Simulation summary

Crystal	Space group	Case	lab value	Functional	Remark	Formation energy [eV/atom]
natroxalate (sodium oxalate)	-	-	formation enthalpy -1318 kJ/mol (298 K)	r2SCAN+rVV10	-	-1.68
hexagonal B4LuOs6Y	P6/mmm	-	-	r2SCAN	-	-0.37
trigonal CHfNZr	P3m1	-	-	PBEsol	-	-1.30
rhombohedral BeCe2Co3	R-3m	-	-	PBE	-	-0.24
EuIn2P2	P63/mmc	-	-	r2SCAN+rVV10	-	-0.80
orthorhombic Hf2NiSi3W3	Amm2	-	-	r2SCAN	-	-0.51
tetragonal GeMoW	I-4m2	-	-	PBEsol	-	0.69
trigonal HfS2Se4Zr2	P-3m1	-	-	r2SCAN+rVV10	-	-1.64
cubic LiPt2Ti	Fm-3m	-	-	r2SCAN	-	-0.88
monoclinic Cl6NbOZn2	C2/m	-	-	r2SCAN+rVV10	-	-1.69
trigonal Cd2Ge2La	P-3m1	-	-	PBE+D3(BJ)	doubtful: it includes the strain energy of another functional's geometry	-0.36
trigonal barium iodide (BaI2)	P-3m1	no spin	BaI2 (Pnma): formation enthalpy -605 kJ/mol (298 K)	r2SCAN+rVV10	-	-1.99
hexagonal BaH3LiPd	P63/mmc	-	-	PBE	-	-0.44
cubic Na2Pb3	P4132	no spin	-	r2SCAN	-	-0.16
tetragonal HfN4V3	P4/mmm	-	-	PBEsol	-	-1.27
cubic rubidium metaborate (RbBO2)	Fd-3m	-	RbBO2 (R-3c): formation enthalpy -971 kJ/mol (298 K)	r2SCAN	-	-2.12
trigonal Na2S9Sc2Zn5	P3m1	-	-	r2SCAN	-	-1.42
spinel CuIn5S8	-	-	-	r2SCAN+rVV10	-	-0.75
CuAlP4	P43	-	-	r2SCAN	-	-0.34
half-Heusler LiCdAs	F-43m	-	-	PET-OMat-S (machine-learned potential)	-	-0.48
Fe2Os(CN)6	P-31m	no spin	-	r2SCAN	-	0.36
rhombohedral Al3S2	R32	-	-	SevenNet-l3i5 (machine-learned potential)	-	-0.08
monoclinic AgCl6Rb2Sb	P21/c	-	-	r2SCAN+rVV10	-	-1.53
tetragonal Cl7P	P-421m	-	-	r2SCAN+D4	-	-0.65
monoclinic lanthanum zinc titanate (La2ZnTiO6)	P21/c	-	-	r2SCAN	-	-3.27
Sr2Pt2In	C2/c	-	-	r2SCAN	-	-0.92
rhombohedral Hf3S5Te	R3	2D slab, 1 layer	-	SevenNet-l3i5 (machine-learned potential)	doubtful: it includes the strain energy of another functional's geometry	-1.47
IrCuAl2	P4/mmm	-	-	r2SCAN	-	-0.63
2H-NbSe2	P63/mmc	-	-	r2SCAN+rVV10	-	-1.01
orthorhombic Ir4Mn3	Cmmm	-	-	r2SCAN	-	-0.39
tetragonal BGaSb2	P-4m2	-	-	LDA	-	0.26
tetragonal C2MoSi	P-4m2	-	-	PET-OMAD-S (machine-learned potential)	-	0.25